Calculated properties

Q: What does r²SCAN give for tetragonal calcium yttrium oxide Ca₃YO₄ (I4/mmm, no. 139)?
A: The contrast of the reflectance between polarisations at 633 nm is 23 points, the mean ε2 of the transitions between bands from 800 to 2500 nm is 0.7, the mean absorption of a small sphere in water from 700 to 1350 nm is 56.5 μm² per μm³ and the mean absorption of a small sphere in water from 400 to 700 nm is 7.7 μm² per μm³.